According to HSE, Ag1 Co1 Cu1 W1 (F-43m) (remark: doubtful: it includes the strain energy of another functional's geometry) has an enthalpy of formation of 0.68 eV atom⁻¹.
According to r2SCAN+U, Co3 O8 Te1 (P63mc) has a DOS effective mass md* of the conduction band of 5.3 m_e, an effective density of states for electrons at T = 300 K of 3e+20 cm^-3, an energy distance to the next-lowest conduction band with the same spin orientation of 0.00 eV, a spin splitting between the conduction band edges of 1.56 eV, a hole effective mass mh* of 3.0 m_e and a hole density-of-states effective mass of 7.5 m_e.